According to r2SCAN, InGa4AsSb4 (space group R3m) has a volume of the unit cell (hexagonal axes, 30 atoms) of 865.8 Å³.
At the SevenNet-l3i5 (machine-learned potential) level, CoZn13 (space group C2/m) shows a volume of the unit cell (28 atoms) of 408.9 Å³.
At the r2SCAN level, Ba2OTe (space group P4/nmm) shows a volume of the unit cell of 258.5 Å³, a number of formula units Z of 2 and a volume per atom of 32.31 Å³.
According to PBE+U, RbMn2F5 (space group Imma) has a volume of the unit cell (32 atoms) of 566.1 Å³.
At the r2SCAN level, SbAs (space group R-3m) shows a volume of the unit cell (hexagonal axes, 12 atoms) of 324.6 Å³ and a volume per atom of 27.05 Å³.
According to r2SCAN, PbCl2-type EuF2 has a volume of the unit cell (12 atoms) of 176.4 Å³.
According to HISS, KLaYMnO5 (space group Imm2) has a volume of the unit cell of 256.2 Å³ and a number of atoms in the cell of 18.
At the PBE level, Ge3HfF10 (space group Pmmm) shows a volume of the unit cell of 174.6 Å³ and a number of formula units Z of 1.
At the r²SCAN+rVV10 level, Al2GeS4 (space group I4) shows a volume of the unit cell of 302.7 Å³ and a number of atoms in the cell of 14.
At the r2SCAN level, In2ThF6 (space group P-62m) shows a volume of the unit cell of 155.5 Å³ and a number of formula units Z of 1.
At the r2SCAN level, Sc2MgIn2 (space group P4/mbm) shows a volume of the unit cell of 234.8 Å³, a number of atoms in the cell of 10 and a volume per atom of 23.48 Å³.
At the r2SCAN level, PtSi2 (space group Pnnm) shows a volume of the unit cell of 95.92 Å³, a number of atoms in the cell of 6 and a volume per atom of 15.99 Å³.
At the r²SCAN+U level, LiBiCu2O4 (space group P4/nmm) shows a volume of the unit cell of 201.1 Å³, a number of atoms in the cell of 16 and a volume per atom of 12.57 Å³.
At the PET-OMAD-S+D3(BJ) (machine-learned potential) level, HfTi3O8 (space group P2) shows a volume of the unit cell (12 atoms) of 125.0 Å³.
According to PBEsol, MgScZnIn (space group F-43m) has a volume of the unit cell (Z = 4) of 311.5 Å³.
According to PBEsol, SnGe (space group R3m) has a volume of the unit cell (hexagonal axes) of 860.9 Å³ and a number of formula units Z of 15.
According to LDA, Au2BiGaO4 (space group P-3m1) has a volume of the unit cell (8 atoms) of 112.8 Å³.
At the rVV10 level, SnAs2O6F2 (space group P-3m1) shows a volume of the unit cell (Z = 1) of 162.3 Å³.
At the r2SCAN level, KNaAc2N4H4 (space group Cm) shows a volume of the unit cell of 353.3 Å³ and a number of formula units Z of 2.
At the r2SCAN level, Hf3Os2Pb2 (space group I4/mmm) shows a volume of the unit cell (Z = 2) of 299.5 Å³ and a volume per atom of 21.39 Å³.
According to r²SCAN+rVV10, KMgC3Sb (space group P-3m1) has a volume of the unit cell (12 atoms) of 231.1 Å³ and a volume per atom of 19.26 Å³.
According to r2SCAN, ThTa2 (space group P63/mmc) has a volume of the unit cell (12 atoms) of 272.2 Å³.
According to r²SCAN+rVV10, La2I3Cl3 (space group P-6) has a volume of the unit cell of 253.8 Å³ and a number of atoms in the cell of 8.
At the r²SCAN+U+rVV10 level, TlMnSbI6 (space group P312) shows a volume of the unit cell (9 atoms) of 370.4 Å³.
At the PET-OMat-S (machine-learned potential) level, Sc6CuTeSe (space group P-62m) shows a volume of the unit cell (18 atoms) of 379.3 Å³ and a volume per atom of 21.07 Å³.
At the PET-MAD-S 1.6 (machine-learned potential) level, MgCd3S2Se2 (space group Cm) shows a volume of the unit cell of 422.0 Å³ and a number of atoms in the cell of 16.
At the N12 level, InGaAlAs3 (space group P3m1) shows a volume of the unit cell of 145.3 Å³, a number of atoms in the cell of 6 and a volume per atom of 24.22 Å³.
At the optB88-vdW level, Pt5S2Se8 (space group C2/m) shows a volume of the unit cell of 640.5 Å³, a number of formula units Z of 2 and a volume per atom of 21.35 Å³.
According to r2SCAN, Th3P4-type Zr3N4 has a volume of the unit cell of 311.1 Å³ and a number of formula units Z of 4.
At the r²SCAN+rVV10 level, C9H6O4Zn (space group P21/c) shows a volume of the unit cell of 781.6 Å³ and a number of formula units Z of 4.
At the PBEsol level, K2S3 (space group Cmc21) shows a volume of the unit cell (Z = 4) of 521.8 Å³.
At the r²SCAN+rVV10 level, Cu(NH3)Cl (space group I213) shows a volume of the unit cell of 563.5 Å³, a number of formula units Z of 8 and a volume per atom of 11.74 Å³.